Computed values

cooperite (PtS), under biaxial strain of -1.5% in the (100) plane by r2SCAN -> E_strain 8.705 meV per atom, mean in-plane normal stress in the tension-positive convention -5.027 GPa
SnMg2SiN4 in I-4, ε_biax = -4.5% in the (001) plane, all other strains zero by PBEsol -> E_strain 55.81 meV per atom, mean in-plane normal stress in the tension-positive convention -17.91 GPa
In7PAs4Sb2 in R3m, under biaxial strain of +4.5% in the (10-10) plane by PET-OMat-S (machine-learned potential) -> E_strain 30.86 meV per atom, mean in-plane normal stress in the tension-positive convention 3.348 GPa
Ga3P2As in P3m1, under biaxial strain of -1.5% in the (0001) plane by PBEsol+D3(BJ) -> E_strain 5.787 meV per atom, mean in-plane normal stress in the tension-positive convention -3.009 GPa
Ag3AsS4 in Pmn2_1, under biaxial strain of +1% in the (100) plane by PBEsol -> E_strain 1.127 meV per atom, mean in-plane normal stress in the tension-positive convention 0.869 GPa
barium lead titanium oxide (BaPbTi2O6) in Amm2, +0.8% axial strain in the [010] direction by r2SCAN -> E_strain 0.410 meV per atom, uniaxial tensile stress (negative in compression) 1.677 GPa
calcium yttrium zirconium oxide (CaY2ZrO6) in R3, under +4.5% shear between [0001] and [11-20] by PBEsol -> E_strain 5.453 meV per atom, shear stress τ 2.800 GPa
stannite-type SnHgCu2S4, -2.4% axial strain in the [100] direction by PBEsol -> E_strain 1.509 meV per atom, uniaxial tensile stress (negative in compression) -0.943 GPa